Simulation summary

rock salt ScN [Fm-3m, #225] / WC / unit cell volume (8 atoms): 89.06 Å³
PtK2H6 [Fm-3m, #225] / DFT-PBE / unit cell volume: 545.9 Å³ / number of atoms in the cell: 36